| Crystal | Symmetry | Functional | Colour parameter L* | CIE 1976 a* coordinate | CIELAB b* | C* value in CIELAB color space |
|---|---|---|---|---|---|---|
| SrCu9Si2 | I41/amd | r2SCAN | 78 | 8 | 1 | 9 |
| PtCa2P2 | C2/m | r2SCAN | 65 | 2 | 0.00 | 2 |
| ordered ScGa0.2Al0.8 | P4/mmm | r2SCAN | 82 | -1 | 4 | 4 |
| Ga2InLa8 | C2/m | r2SCAN | 85 | -1 | 0.00 | 1 |
| OsY2Li | Fm-3m | r2SCAN | 76 | -1 | 6 | 6 |
| Zn4Rh5W | P4/mmm | r2SCAN | 79 | 2 | 2 | 3 |
| ordered TaW2.5Mo0.5 | Pbam | r2SCAN | 79 | 2 | 2 | 3 |
| InMgSc | P-62m | r2SCAN | 81 | 2 | 4 | 4 |
| CaPt4Bi | F-43m | r2SCAN | 76 | 8 | -4 | 9 |
| SnAu5Pd6 | Immm | r2SCAN | 82 | 0.00 | 6 | 6 |
| In9MgY2 | P4/mmm | r2SCAN | 91 | -1 | 3 | 3 |
| Bi4PtNi | P2/m | r2SCAN+rVV10 | 85 | -2 | 2 | 3 |